Calculated properties

Formula & Space group & Functional & Result \\
\hline
Be1 Hg3 S4 & P$\bar{4}$3m & r2SCAN meta-GGA & cell volume V (8 atoms) 180.8 Å³ \\
O1 Y4 & Pm$\bar{3}$m & HSE06 hybrid DFT & unit cell volume 122.6 Å³; number of formula units Z 1; volume per atom 24.52 Å³ \\
Co2 O4 Y1 & I4$_{1}$/a & r2SCAN meta-GGA & conventional cell volume (28 atoms) 297.9 Å³ \\
Bi2 Ca1 O4 & Fdd2 & DFT-LDA & conventional cell volume (56 atoms) 889.8 Å³ \\